According to GGA-PBEsol, ZrIr2Ni (space group #123) has a lowest optical phonon at the zone centre (negative if imaginary) of 138.7 cm⁻¹, a resistivity from phonons at 300 K (in the basal plane) of 11.15 μΩ cm, a resistivity from phonons at 300 K (along c) of 14.62 μΩ cm, an electron-phonon coupling constant λ of 0.298 and an electrons' mean free path at 300 K of 8.789 nm. According to LC-ωPBE, ordered CsBr0.75I0.25 (space group #65) has a lowest optical phonon at the zone centre (negative if imaginary) of 23.54 cm⁻¹. According to GGA-PBEsol, Hg3S2Te (space group #160) has a lowest optical phonon at the zone centre (negative if imaginary) of 17.29 cm⁻¹. According to PET-OMAD-S (machine-learned potential), In4AlAs2Bi3 (space group Imm2) (remark: metallic, and in good metals electrons carry most of the heat; the lattice part leaves out scattering by electrons, so may be too high) has a lowest optical phonon at the zone centre (negative if imaginary) of 24.49 cm⁻¹, a mean lattice thermal conductivity at 300 K of 1.702 W/(m K) and a mean lattice thermal conductivity at 300 K with a single isotope of each element of 1.703 W/(m K). At the GGA-PBEsol level, Y2ZnAl (space group #123) shows a lowest optical phonon at the zone centre (negative if imaginary) of 117.2 cm⁻¹, a resistivity from phonons at 300 K (in the basal plane) of 38.28 μΩ cm, a resistivity from phonons at 300 K (along c) of 41.34 μΩ cm and an electrons' mean free path at 300 K of 5.654 nm. At the HSE level, Ni2SiO4 spinel (+0.8% biaxial strain in the (110) plane) shows a lowest optical phonon at the zone centre (negative if imaginary) of 162.1 cm⁻¹. At the r²SCAN level, Sc2InN3 (space group #164) (at 2 GPa) shows a lowest optical phonon at the zone centre (negative if imaginary) of 127.4 cm⁻¹, a mean lattice thermal conductivity at 300 K of 15.27 W/(m K), a lattice thermal conductivity across the c axis at 300 K of 16.90 W/(m K), a lattice thermal conductivity along the c axis at 300 K of 12.02 W/(m K) and a mean lattice thermal conductivity at 300 K with a single isotope of each element of 15.29 W/(m K). At the HSE level, NbCoGa2 (space group #123) shows a lowest optical phonon at the zone centre (negative if imaginary) of 113.8 cm⁻¹. At the MACE-MPA-0 (machine-learned potential) level, Al2Hf2O7 (space group #12) shows a lowest optical phonon at the zone centre (negative if imaginary) of -42.83 cm⁻¹. At the PET-OMat-S (machine-learned potential) level, Ir2Si (space group #189) shows a lowest optical phonon at the zone centre (negative if imaginary) of 19.14 cm⁻¹. According to r²SCAN, Zr4NiCu (space group #123) has a lowest optical phonon at the zone centre (negative if imaginary) of 68.80 cm⁻¹. At the GGA-PBEsol level, BaIr2Ni (space group R-3m) shows a lowest optical phonon at the zone centre (negative if imaginary) of 35.84 cm⁻¹.